Computed values

Within DFT (r2SCAN), Ba2RhZn3Ge4 in P-4m2 is found to have an energy above hull of 102 meV/atom, a cohesive energy of 3.38 eV/atom, a states at Fermi level of 0.59 per eV per atom, an unenhanced Sommerfeld coefficient of 13.9 mJ/(mol K²) and a density of 6.74 g/cm³.
Within DFT-PBEsol, Ge₃SiO₈ in C2/m, #12 is found to have a lowest optical phonon at the zone centre (negative if imaginary) of 167.8 cm⁻¹, a mean linear thermal expansion coefficient at 300 K of 5.185 10⁻⁶/K, a mean Grüneisen parameter at 300 K of 1.215, a heat capacity at constant pressure at 300 K of 199.8 J/(mol K) and an entropy at 298.15 K of 149.8 J/(mol K).